Computed values

## Ti2Ni (No. 227), Ag atom occupying a Ti lattice site (6-fold site), 1 in 16
GGA-PBEsol results
substitution energy: 1.14 eV

## YSbS3 (No. 11), hole carriers
r²SCAN+SOC results
remark: The undoped crystal's own electrons and holes change the coefficient by 10 μV/K or more up to 10¹⁸ per cm³ at 900 K, and the second set's often at heavier doping and lower temperature too. Those values hang on the gap, and on giving electrons and holes the same relaxation time. r2SCAN usually makes a gap too narrow. HSE06 gives these bands a gap of 1.36 eV
Seebeck coefficient at 600 K (doping 1e+18 per cm³): 602 μV/K
Seebeck coefficient at 600 K (doping 1e+19 per cm³): 406 μV/K
Seebeck coefficient at 600 K (doping 1e+20 per cm³): 223 μV/K
Seebeck coefficient at 600 K (doping 1e+21 per cm³): 73 μV/K

## KOsCl2F6 (Pmmn)
r²SCAN+rVV10 results
energy above hull: 81 meV/atom
cohesive energy: 3.65 eV/atom
density: 3.22 g/cm³
formation energy with spin-orbit coupling: -1.903 eV/atom

## Nb2S5 (C2/c)
r²SCAN results
formation energy: -0.89 eV per atom